Computed values

At the r2SCAN+rVV10 level, a (010)-oriented surface of KHTe (Pbca) shows a surface energy per unit area of 0.14 J/m².
According to PBEsol, a (110)-oriented surface of FeTi4 (I4/m) (15.0 Å film) has a surface energy per unit area of 1.94 J/m².
According to r2SCAN, a (100)-oriented surface of Pd3Ni7 (C2/m) has a surface energy per unit area of 2.02 J/m².
According to r2SCAN, the (01-2) surface of Hg8Pb3 (P-1) has a surface energy per unit area of 0.28 J/m².
At the r2SCAN level, a (101)-oriented surface of Zr4CN (Imma) (terminated by half a plane of C, with 4 Zr beneath) shows a surface energy per unit area of 2.19 J/m².
At the r2SCAN level, a (001)-oriented surface of Ni2Nb3Ta (Fmm2) (no spin) shows a surface energy per unit area of 2.61 J/m².
According to rMS-RPBEl, the (110) surface of PbBrI (Pnma) (10.0 Å film) (remark: doubtful: it includes the strain energy of another functional's geometry) has a surface energy per unit area of 0.05 J/m².
According to r2SCAN, a (101)-oriented surface of Lu2PbO2 (I4/mmm) has a surface energy per unit area of 0.94 J/m².
At the r2SCAN level, a (100)-oriented surface of zircon-type terbium chromate(V) (O-terminated, with TbCrO2 beneath) shows a surface energy per unit area of 0.60 J/m².
According to r2SCAN+rVV10, a (101)-oriented surface of Rb5GeP3 (Pnma) (RbP-terminated, with 2 Rb beneath) has a surface energy per unit area of 0.35 J/m².
According to r2SCAN+rVV10, the (01-12) surface of Zn2SnSb2Te (R3m) has a surface energy per unit area of 0.49 J/m².
At the r2SCAN+rVV10 level, a (010)-oriented surface of Cd14GeTe16 (P1) (remark: may be polar) shows a surface energy per unit area of 0.41 J/m².
At the r2SCAN level, a (101)-oriented surface of orthorhombic perovskite NbSrO3 shows a surface energy per unit area of 1.40 J/m².
At the r2SCAN level, a (11-21)-oriented surface of Zn4CdS5 (P3m1) (remark: may be polar) shows a surface energy per unit area of 0.51 J/m².
According to r2SCAN, a (100)-oriented surface of monoclinic Cr3Se4 (C2/m) has a surface energy per unit area of 0.36 J/m².
At the r2SCAN level, a (11-1)-oriented surface of ZrSc4O (C2/c) shows a surface energy per unit area of 1.52 J/m².